DFT results

## SrCu<sub>3</sub>Mn<sub>4</sub>O<sub>12</sub> (Im-3, cubic)
r2SCAN+U results
Cu magnetic moment: -0.64 μB
Mn magnetic moment: 2.62 μB
O magnetic moment: -0.08 μB

## GdCl<sub>3</sub>·6H<sub>2</sub>O (P2/c, monoclinic)
r2SCAN+rVV10 results
Gd magnetic moment: 6.89 μB

## C<sub>8</sub>H<sub>8</sub>CuN<sub>10</sub>O<sub>4</sub> (P2<sub>1</sub>/c, monoclinic)
r2SCAN+rVV10 results
Cu magnetic moment: 0.69 μB

## Mn<sub>3</sub>NiPt<sub>12</sub> (P4/mmm, tetragonal)
r2SCAN results
Ni magnetic moment: 0.97 μB

## CoPd<sub>6</sub>Zn<sub>5</sub> (Immm, orthorhombic)
r2SCAN results
Co magnetic moment: 2.03 μB

## K<sub>7</sub>SrGd<sub>2</sub>B<sub>15</sub>O<sub>30</sub> (R32, rhombohedral)
r2SCAN results
Gd magnetic moment: 6.84 μB

## Cs2AgF4 (Cmce)
r2SCAN results
Ag magnetic moment: 0.56 μB

## TlAgPuBr<sub>5</sub> (C2/c, monoclinic)
r2SCAN+U results
Pu magnetic moment: 4.81 μB

## FeCo<sub>2</sub>B (Pnma, orthorhombic)
r2SCAN results
Fe magnetic moment: 2.79 μB
Co magnetic moment: 1.51 μB
B magnetic moment: -0.11 μB

## Sc<sub>6</sub>NiSe<sub>2</sub> (P-62m, hexagonal)
r2SCAN results
Ni magnetic moment: 0.09 μB

## Ba<sub>12</sub>Zn<sub>5</sub>In (Immm, orthorhombic)
r2SCAN results
In magnetic moment: 0.13 μB

## Ti<sub>5</sub>FeIr<sub>4</sub> (P4/mmm, tetragonal)
r2SCAN results
Fe magnetic moment: 1.71 μB

## ScNbFe4 (F-43m)
r2SCAN results
Sc magnetic moment: -0.49 μB
Nb magnetic moment: -1.07 μB
Fe magnetic moment: 2.48 μB

## Rb<sub>4</sub>Mg<sub>3</sub>VF<sub>12</sub> (Im-3m, cubic)
r2SCAN+U results
V magnetic moment: 2.29 μB

## K<sub>3</sub>Ca<sub>2</sub>UO<sub>6</sub> (C2/m, monoclinic)
r2SCAN+U results
U magnetic moment: 0.91 μB

## Fe<sub>2</sub>Pd<sub>4</sub>Pt<sub>3</sub> (C2/m, monoclinic)
r2SCAN results
Fe magnetic moment: 3.51 μB

## La<sub>3</sub>Rh<sub>4</sub>Ge<sub>4</sub> (I-43m, cubic)
r2SCAN results
La magnetic moment: 0.07 μB
Rh magnetic moment: 0.12 μB

## CsMgPuF<sub>6</sub> (Imma, orthorhombic)
r2SCAN+U results
Pu magnetic moment: 4.42 μB

## Sc<sub>3</sub>TiGa<sub>4</sub> (Pmma, orthorhombic)
r2SCAN results
Ti magnetic moment: 1.13 μB

## C16H18CuN4O12 (P-1)
r2SCAN+rVV10 results
Cu magnetic moment: 0.70 μB

## Cu<sub>3</sub>Cr<sub>4</sub>Ti<sub>2</sub>Se<sub>12</sub> (C2/c, monoclinic)
r2SCAN results
Ti magnetic moment: 0.08 μB

## Co<sub>3</sub>Ru (I4/mmm, tetragonal)
r2SCAN results
Ru magnetic moment: 1.30 μB

## CoIr (C2/m, monoclinic)
r2SCAN results
Co magnetic moment: 2.12 μB
Ir magnetic moment: 0.55 μB

## FeRh<sub>4</sub>Zn<sub>2</sub>Ga (P4/mmm, tetragonal)
r2SCAN results
Fe magnetic moment: 3.46 μB
Rh magnetic moment: 0.34 μB

## ScNbNi14 (P4/mmm)
r2SCAN results
Sc magnetic moment: -0.08 μB
Nb magnetic moment: -0.11 μB

## CoMnCr2O6 (R3)
r2SCAN+U results
Co magnetic moment: -2.53 μB
Mn magnetic moment: 2.75 μB

## CuFe<sub>5</sub>(PO<sub>4</sub>)<sub>6</sub> (R3, rhombohedral)
r2SCAN+U results
Cu magnetic moment: -1.07 μB

## GaV<sub>4</sub>Te<sub>4</sub>Se<sub>4</sub> (F-43m, cubic)
r2SCAN results
V magnetic moment: 1.32 μB
Te magnetic moment: -0.08 μB
Se magnetic moment: -0.13 μB

## NH4At2 (P42/nmc)
r2SCAN+rVV10 results
At magnetic moment: 0.06 μB

## shandite-type Ni<sub>3</sub>Tl<sub>2</sub>S<sub>2</sub>
r2SCAN results
Ni magnetic moment: 0.13 μB

## BaScMg<sub>2</sub> (P4/mmm, tetragonal)
r2SCAN results
Sc magnetic moment: 0.22 μB

## Ag<sub>2</sub>VCl<sub>6</sub> (P2<sub>1</sub>/c, monoclinic)
r2SCAN+U+rVV10 results
Ag magnetic moment: -0.03 μB
V magnetic moment: 1.10 μB